DFT results

compound  space group  functional  result
Mg3Ga2S6  R3  r2SCAN  electron density-of-states effective mass 0.38 m_e; N$_{c}$ at 300 K 5.9e+18 per cm³; energy of the next conduction band above the lowest one 1.18 eV; m$_{h}$* 2.2 m_e; density of states effective mass of holes 5.5 m_e; N$_{V}$ (300 K) 3.2e+20 per cm³
K$_{2}$Sc$_{2}$NpS$_{6}$  C2/m  r²SCAN+rVV10  electron density-of-states effective mass 5.6 m_e; N$_{c}$ at 300 K 3.4e+20 per cm³; gap to the next-higher conduction band in the same spin channel 0.01 eV; m$_{h}$* 7.3 m_e; density of states effective mass of holes 7.5 m_e; N$_{V}$ (300 K) 5.2e+20 per cm³